r²SCAN run on As1 C2 Hf3 [P63/mmc] finished: D(EF) = 0.29 per eV per atom